Pr<sub>3</sub>Tl<sub>5</sub> in Cmcm, (111) surface, outermost layer Pr, subsurface Pr and 2 Tl | r²SCAN | directionally averaged tensile surface stress 1.3 N/m
RuO<sub>2</sub>(110) contact to monolayer GaSe | r²SCAN+rVV10 with HSE06 band edges (remark: this method failed a lab check: a barrier's change between two contacts, against spectra) | electron injection barrier 2.06 eV | hole injection barrier 0.926 eV
V(110) contact to monolayer InSe | r²SCAN+rVV10 (remark: the sheet didn't stay whole) | energy per unit area to separate the interface into unrelaxed slabs 4.48 J m-2 | interlayer distance 1.90 Å | WF of the contact 4.97 eV | vacuum-level shift ΔE<sub>vac</sub> upon sheet adsorption 0.0882 eV
Mg17AgAl11 in Cm | r²SCAN | shear modulus G 27 GPa | tensile modulus 70 GPa
wurtzite BeTe in P6<sub>3</sub>mc | PET-OMat-S (machine-learned potential) | lowest zone-centre optic mode frequency (negative when imaginary) 65.48 1/cm | average lattice thermal conductivity at 300 K 60.42 W/m-K | 300 K lattice thermal conductivity (LTC) transverse to the c axis 61.58 W/m-K | c-axis component of the lattice thermal conductivity tensor at 300 K 58.10 W/m-K | mean phonon thermal conductivity κ<sub>ph</sub> at 300 K, excluding phonon-isotope scattering 114.8 W/m-K
C<sub>14</sub>H<sub>8</sub>O<sub>2</sub> in P2<sub>1</sub>/c | r²SCAN+rVV10 | convex hull distance ΔE<sub>hull</sub> 253 meV/atom | cohesive energy per atom 5.58 eV atom⁻¹ | calculated density 1.58 g/cc
Zr<sub>3</sub>NiRh<sub>2</sub>Zn<sub>3</sub> in P-62m | r²SCAN | DOS at the Fermi level 0.66 per eV per atom
Ca2Ni3IrSi4 in P-4m2 | r²SCAN | 3d orbital population per Ni atom (occupied states) 8.9 | barycentre of the filled part of the Ni 3d band referenced to the Fermi energy -2.38 eV | 5d orbital population per Ir atom (occupied states) 8.2 | barycentre of the filled part of the Ir 5d band referenced to the Fermi energy -3.70 eV | 3p orbital population per Si atom (occupied states) 3.2 | barycentre of the filled part of the Si 3p band referenced to the Fermi energy -3.69 eV
BaSr2MgAs2O in I4mm | HSE06 | calculated density 4.470 g/cc | average nearest-neighbor distance 2.533 Å | unit-cell parameter a 4.908 Å | c 15.51 Å | average As-site bond length (first coordination sphere) 3.407 Å
Rb<sub>2</sub>NaTlCl<sub>6</sub> in P2<sub>1</sub>/c | r²SCAN+rVV10 | band center ε_3p − E<sub>VBM</sub> of occupied Cl states -0.83 eV
RhPtNiGa in F-43m, (110) surface, 4.2 Å thin film | HSE06 | theoretical E<sub>g</sub> 0.00 eV
Ti<sub>5</sub>Ag<sub>3</sub> in P-4m2 | PBEsol | formation energy from the elements 0.02 eV atom⁻¹
Ba<sub>3</sub>ZnON<sub>2</sub> in P4/mmm, V<sub>Zn</sub> | r²SCAN with HSE06 band edges | ZPL energy for electron capture by the +3 charge state 0.82 eV | lattice relaxation energy for electron capture by the +3 charge state 0.70 eV | mean phonon energy ħω for electron capture at q = +3 103 meV | classical barrier for nonradiative electron capture in the +3 charge state 0.01 eV
CuAl5S8 in F-43m, at 300 K | r²SCAN | frequency at which the normalised accumulated lattice thermal conductivity for 100 nm crystallites reaches 50% 81 1/cm | frequency at which the normalised accumulated lattice thermal conductivity for 100 nm crystallites reaches 90% 227 1/cm
In<sub>7</sub>GaSe<sub>8</sub> in R3m, two-dimensional (2D) nanosheet, 2 ML | PET-MAD-S 1.6+D3(BJ) (machine-learned potential) | energy of cleavage 0.32 J m-2
NbPd<sub>14</sub>Zn in P4/mmm | r²SCAN | Bader partial charge averaged over Nb sites 1.58 e | Bader partial charge averaged over Pd sites -0.16 e | Bader partial charge averaged over Zn sites 0.60 e
CaHf<sub>4</sub>N<sub>6</sub> in Cmcm, (130) surface | PBEsol | surface ionization potential 3.88 eV
La<sub>5</sub>Sb<sub>3</sub> in P6<sub>3</sub>/mcm, (10-11) surface, outermost layer half a plane of La, subsurface Sb, La, LaSb, La, Sb, 2 La and Sb | r²SCAN+rVV10 | surface formation energy 1.01 J m-2
NiTiF<sub>6</sub> in R-3, 600 K | r²SCAN+U | median mean free path (MFP) of heat-conducting phonons 6.5 nm | median group velocity of heat-carrying phonons 2.9 km/s | median relaxation time of heat-carrying phonons 2.1 ps
Cs<sub>3</sub>KIn<sub>2</sub>Br<sub>6</sub> in C2/m | r²SCAN+rVV10 | formation energy from the elements -1.56 eV atom⁻¹
Y2Ni5Zn12 in R-3m | r²SCAN | Y 4d projected DOS at the Fermi level (states/eV per Y atom) 0.99 | Ni 3d projected DOS at the Fermi level (states/eV per Ni atom) 0.75 | Zn 3d projected DOS at the Fermi level (states/eV per Zn atom) 0.012
K<sub>4</sub>ScPu<sub>3</sub>S<sub>8</sub> in R-3m | r²SCAN+rVV10 | m<sub>e</sub>* (DOS) 17 m₀ | N<sub>c</sub> at 300 K 1.7e+21 cm⁻³ | ΔE to next CB (same spin) 0.00 eV | exchange splitting between the conduction band minima of the two spin channels 0.48 eV | density-of-states mass m<sub>d</sub>* for holes 15 m₀ | effective valence band density of states (300 K) 1.4e+21 cm⁻³
TeO<sub>2</sub> in Fdd2, Cl<sub>O</sub> | r²SCAN with HSE06 band edges | donor level (+/0) above E<sub>v</sub> 2.84 eV | donor ionization energy (+/0) 1.56 eV | acceptor ionization energy (0/-) 2.99 eV | acceptor level (0/-) below E<sub>c</sub> 1.41 eV
MgIrZn in I4mm, (110) surface, 17.8 Å thin film | PBEsol | surface formation energy 1.63 J m-2
TiGa<sub>3</sub> in Pm-3m | r²SCAN | DOS at the Fermi level 0.56 per eV per atom
HgUCl<sub>5</sub> in Imma | r²SCAN+rVV10 | convex hull distance ΔE<sub>hull</sub> 193 meV/atom | cohesive energy per atom 3.50 eV atom⁻¹ | calculated density 4.21 g/cc | heat of formation with spin-orbit effects included -1.597 eV atom⁻¹
Cs<sub>2</sub>Rb<sub>2</sub>TeSe in Imma | vdW-DF (remark: doubtful: it includes the strain energy of another functional's geometry) | formation energy from the elements -1.27 eV atom⁻¹
amorphous Hf59Zr41 oxide | r²SCAN+rVV10 (remark: a learned potential made the glass) | mass density (ρ) 7.826 g/cc | tensile modulus 148.743 GPa | mean cation coordination number 6.493 | average bond distance 2.118 Å | E<sub>form</sub> -3.700 eV atom⁻¹
Zr<sub>4</sub>PdN<sub>2</sub> in Cmcm | r²SCAN (remark: metallic, and in good metals electrons carry most of the heat) | Pugh's ratio B/G 1.89 | v<sub>l</sub> 6.49 km/s | transverse speed of sound 3.61 km/s | v<sub>m</sub> 4.02 km/s | Debye temperature 478 K | κ<sub>min</sub> 1.2 W/m-K
ZnSiAsP in I2<sub>1</sub>2<sub>1</sub>2<sub>1</sub>, (110) surface, outermost layer ZnSiAs<sub>2</sub>, subsurface ZnSiP<sub>2</sub>, from the bulk band edges | HSE06 | surface EA 3.82 eV
Cd<sub>2</sub>P<sub>2</sub>O<sub>7</sub> in P-1 | r²SCAN | E(VB) − E(VB−1) 0.05 eV
MgTiCu<sub>4</sub>In<sub>2</sub> in P4/mmm, neutral V<sub>In</sub> (site 1 of 2), 32-atom supercell, referenced to the pure elements | HSE06 (remark: doubtful: it includes the strain energy of another functional's geometry) | formation enthalpy 1.94 eV